rhombohedral CdAl4P4S in R3m / DFT-HSE06 / unit cell volume (hexagonal axes, 30 atoms) 637.5 Å³ / volume per atom 21.25 Å³